First-principles data

Calculations on CaAg2PuCl8 (space group P2/m) with r²SCAN+rVV10 yield a valence-band separation E_v1 − E_v2 within the VBM spin channel of 0.00 eV.